## ScAu2 (space group I4/mmm)
B3LYP results
conventional cell volume (6 atoms): 115.4 Å³

## Ba₃Ta₂CrO₉ (space group #164)
PBEsol results
conventional cell volume (Z = 1): 194.8 Å³
volume per atom: 12.99 Å³

## Ca₂Al₃Se₆ (space group #12)
LDA results
conventional cell volume (22 atoms): 487.2 Å³

## In2GaP3 (space group Cm)
PBE+D3 results
conventional cell volume (Z = 4): 584.8 Å³

## NaIrSe₂ (space group #164)
LDA results
conventional cell volume (Z = 1): 79.25 Å³

## RuIr₃ (space group #139)
r²SCAN results
conventional cell volume (Z = 2): 112.1 Å³
volume per atom: 14.01 Å³

## HfZrS2Te2 (space group Cm)
HSE06+D3(BJ) results
conventional cell volume: 302.0 Å³
number of atoms in the cell: 12
volume per atom: 25.17 Å³

## NaAgAlF₆ (space group #5)
HSE06 results
conventional cell volume: 246.4 Å³
number of formula units Z: 2

## Ti₂IrSi₂ (space group #71)
r²SCAN results
conventional cell volume (Z = 2): 147.3 Å³
volume per atom: 14.73 Å³

## Ti3Mo2 (space group I4/mmm)
r2SCAN+D3(BJ) results
conventional cell volume: 158.6 Å³
number of formula units Z: 2

## GaIn₄N₅ (space group #119)
revPBE0 results
conventional cell volume: 294.8 Å³
number of atoms in the cell: 20
volume per atom: 14.74 Å³

## Ba₂AgN (space group #160)
r²SCAN results
conventional cell volume (hexagonal axes, 12 atoms): 347.3 Å³

## BaLuTe2F (space group P4/mmm)
WC results
conventional cell volume (Z = 1): 148.9 Å³
volume per atom: 29.78 Å³

## BaGa2As2 (space group P21/c)
PET-OMat-S (machine-learned potential) results
conventional cell volume (Z = 4): 538.7 Å³

## Ta3V2W (space group Cmmm)
MS1 results
conventional cell volume (12 atoms): 190.3 Å³

## Cs4HgCdAsP (space group R3m)
r²SCAN results
conventional cell volume (hexagonal axes): 1006 Å³
number of formula units Z: 3

## Mg₂CoZn₂In (space group #12)
PBEsol results
conventional cell volume: 196.8 Å³
number of atoms in the cell: 12

## Ti₂Ga (space group #194)
HSEsol results
conventional cell volume (Z = 2): 94.26 Å³

## V₂Pt₃Se₅Te₅ (space group #8)
rVV10 results
conventional cell volume (30 atoms): 725.5 Å³

## Na₂Ag₄S₃ (space group #12)
r²SCAN results
conventional cell volume (36 atoms): 725.6 Å³
volume per atom: 20.16 Å³

## SnGeS₂ (space group #166)
r²SCAN results
conventional cell volume (hexagonal axes, 12 atoms): 264.3 Å³

## KAlTe₂ (space group #140)
PBE results
conventional cell volume (Z = 4): 537.6 Å³
volume per atom: 33.60 Å³

## FeTc2F8 (space group P-1)
r2SCAN+U results
conventional cell volume (11 atoms): 149.5 Å³
volume per atom: 13.59 Å³

## V₃Re₂Al (space group #123)
PET-OMat-S (machine-learned potential) results
conventional cell volume: 84.58 Å³
number of atoms in the cell: 6